Simulation summary

Within PET-OMAD-S (machine-learned potential), Te (Cmmm) is found to have a conventional cell volume (2 atoms) of 62.26 Å³.